Calculated properties

TlGe₃TaO₉ (P6̄c2) by r2SCAN -> field gradient Vzz (Ta) -5.41 ×10²¹ V/m², field gradient's asymmetry (Ta) 0.00, quadrupole coupling size (Ta) 415 MHz, highest NQR line (Ta) 88.9 MHz